[DFT-r2SCAN] Sn2Si6C7Ge (space group #8): mean density of states in a window of roughly ±0.4 eV centred on EF = 0.061 states/eV per atom
[DFT-PBEsol] Ru5Si3 (space group #55), Sn dopant on a Ru site (next to 8 Ru and 6 Si), 1 in 20: mean density of states in a window of roughly ±0.4 eV centred on EF = 0.619 states/eV per atom
[DFT-HSE06] AgSnBi (space group #166), neutral Sn vacancy, 24-atom cell: mean density of states in a window of roughly ±0.4 eV centred on EF = 0.246 states/eV per atom
[DFT-PBEsol] RhCo3Ni2Ga6 (space group #139), +3% biaxial strain in the (110) plane, other dimensions held: mean density of states in a window of roughly ±0.4 eV centred on EF = 0.604 states/eV per atom, degree of spin polarisation around EF = -6.49 %, largest atomic spin magnetic moment = 0.595 μB, E(ε) − E(0) = 24.89 meV atom⁻¹, mean in-plane stress σ∥ (positive = tensile) = 10.20 GPa
[rev-vdW-DF2] TiMo2TaS8 (space group #187), +1.6% uniaxial strain along [1-100], other dimensions held: mean density of states in a window of roughly ±0.4 eV centred on EF = 0.320 states/eV per atom, E(ε) − E(0) = 2.454 meV atom⁻¹, uniaxial stress (+ tensile, − compressive) = 2.978 GPa
[DFT-HSE06] IrWO5 (space group #38), N dopant on an O site (next to 2 W), 2.86% N: mean density of states in a window of roughly ±0.4 eV centred on EF = 0.184 states/eV per atom
[DFT-PBEsol] VCo4Ge6 (space group #121) (remark: doubtful: the average over energy may be far from the value at the Fermi level itself, and can even change the other way): mean density of states in a window of roughly ±0.4 eV centred on EF = 0.648 states/eV per atom
[DFT-PBEsol] Y5Ti3N8 (space group #166), C2/m order with 50% unlike pairs: mean density of states in a window of roughly ±0.4 eV centred on EF = 0.268 states/eV per atom, configurational energy (R-3m ordering taken as zero) = 0.000 meV atom⁻¹
[TASK] PrPdGa (space group #62): mean density of states in a window of roughly ±0.4 eV centred on EF = 0.999 states/eV per atom, degree of spin polarisation around EF = 60.10 %, largest atomic spin magnetic moment = 2.003 μB
[AM05] BaMgAl2 (space group #12): mean density of states in a window of roughly ±0.4 eV centred on EF = 0.704 states/eV per atom
[DFT (LDA)] Hf3Zr2V3N8 (space group R3m), C substituting for N (site 3 of 8), 12.5% C (remark: doubtful: the cell's symmetry or starting geometry may have kept it from a lower structure): mean density of states in a window of roughly ±0.4 eV centred on EF = 0.546 states/eV per atom
[HISS] Au7Al3 (space group #186), neutral Au vacancy (7-fold site), 40-atom cell: mean density of states in a window of roughly ±0.4 eV centred on EF = 0.233 states/eV per atom
[r2SCAN+SOC] HfRh3Ge2 (space group #194): mean density of states in a window of roughly ±0.4 eV centred on EF = 0.301 states/eV per atom
[DFT-PBEsol] Mo2Cr3Fe (space group R-3m), W substituting for Mo, 1 in 8: mean density of states in a window of roughly ±0.4 eV centred on EF = 1.350 states/eV per atom
[DFT-HSE06] PtSbS (space group #198): mean density of states in a window of roughly ±0.4 eV centred on EF = 0.338 states/eV per atom
[SOGGA11] TiSi3TaC5 (space group P3m1), neutral Ti vacancy, 40-atom cell: mean density of states in a window of roughly ±0.4 eV centred on EF = 0.215 states/eV per atom